Calculated properties

* AlFe2B2 (space group No. 65): DFT-r2SCAN stiffness matrix element C44 145 GPa, stiffness matrix element C55 182 GPa, stiffness matrix element C66 146 GPa
* Lu2Pd2Pb (space group P4/mbm): DFT-r2SCAN stiffness matrix element C11 139 GPa, stiffness matrix element C12 72.4 GPa, stiffness matrix element C13 82.0 GPa, stiffness matrix element C33 118 GPa, stiffness matrix element C44 37.2 GPa, stiffness matrix element C66 30.9 GPa
* Co4ZrHf2Si4 (space group No. 71): DFT-r2SCAN stiffness matrix element C44 120 GPa, stiffness matrix element C55 134 GPa, stiffness matrix element C66 147 GPa
* Pd6Si5 (space group No. 11): DFT-r2SCAN stiffness matrix element C44 77.9 GPa, stiffness matrix element C55 52.8 GPa, stiffness matrix element C66 85.8 GPa, stiffness matrix element C15 -12.5 GPa, stiffness matrix element C25 0.4 GPa, stiffness matrix element C35 1.7 GPa
* MnRhPdZn (space group F-43m): DFT-r2SCAN stiffness matrix element C11 218 GPa, stiffness matrix element C12 143 GPa, stiffness matrix element C44 98.8 GPa
* C6H2Ag2N2O4 (space group P43): r2SCAN+rVV10 stiffness matrix element C11 82.0 GPa, stiffness matrix element C12 38.3 GPa, stiffness matrix element C13 25.2 GPa, stiffness matrix element C33 36.5 GPa, stiffness matrix element C44 7.7 GPa, stiffness matrix element C66 25.2 GPa
* CoCa (space group No. 166): r2SCAN+rVV10 stiffness matrix element C11 90.9 GPa, stiffness matrix element C12 39.4 GPa, stiffness matrix element C13 7.2 GPa, stiffness matrix element C33 57.1 GPa, stiffness matrix element C44 7.4 GPa, stiffness matrix element C14 2.9 GPa
* NiCaAs (space group No. 187): DFT-r2SCAN stiffness matrix element C11 177 GPa, stiffness matrix element C12 83.9 GPa, stiffness matrix element C13 41.1 GPa, stiffness matrix element C33 100 GPa, stiffness matrix element C44 36.5 GPa
* Nb3In2Cl9 (space group No. 12): DFT-r2SCAN stiffness matrix element C44 5.9 GPa, stiffness matrix element C55 3.0 GPa, stiffness matrix element C66 10.8 GPa, stiffness matrix element C15 -0.9 GPa, stiffness matrix element C25 -0.1 GPa, stiffness matrix element C35 -2.5 GPa
* LiNi2P3O10 (space group P21/m): r2SCAN+U stiffness matrix element C44 42.6 GPa, stiffness matrix element C55 67.8 GPa, stiffness matrix element C66 74.4 GPa, stiffness matrix element C15 1.4 GPa, stiffness matrix element C25 18.5 GPa, stiffness matrix element C35 -4.4 GPa
* UK2S3 (space group No. 12): r2SCAN+rVV10 stiffness matrix element C46 8.9 GPa
* TiPdNi2O6 (space group No. 146): r2SCAN+U and HSE06 stiffness matrix element C15 14.8 GPa